{"compound": "RbSrPd4(100) slab", "space_group": "F-43m", "method": "LDA", "work function [eV]": 2.81}